Calculated properties

Q: What does r2SCAN+U give for Fe1 Ni2 O6 Ta1 (R3)?
A: The u_rms of O along c at 298 K is 0.074 angstrom and the u_rms,⊥c(O, 298 K) is 0.070 angstrom.

Q: What does r2SCAN give for langasite-type Ba3Ga3NbSi2O14?
A: The u_rms of Ba along c at 298 K is 0.088 angstrom, the u_rms,⊥c(Ba, 298 K) is 0.085 angstrom, the u_rms of Ga along c at 298 K is 0.071 angstrom, the u_rms,⊥c(Ga, 298 K) is 0.074 angstrom, the u_rms of Nb along c at 298 K is 0.067 angstrom and the u_rms,⊥c(Nb, 298 K) is 0.073 angstrom.

Task: estimate the r2SCAN result for Hf1 P1 V1 (Pnma).
Answer: rms displacement of P along the a axis at 298 K 0.059 angstrom, RMS atomic displacement (P, b axis, 298 K) 0.056 angstrom and u_rms of P along c at 298 K 0.062 angstrom

Task: estimate the r2SCAN result for As1 Fe1 P1 (Pmn2_1).
Answer: rms displacement of Fe along the a axis at 298 K 0.050 angstrom, RMS atomic displacement (Fe, b axis, 298 K) 0.051 angstrom, u_rms of Fe along c at 298 K 0.050 angstrom, rms displacement of As along the a axis at 298 K 0.060 angstrom, RMS atomic displacement (As, b axis, 298 K) 0.054 angstrom and u_rms of As along c at 298 K 0.056 angstrom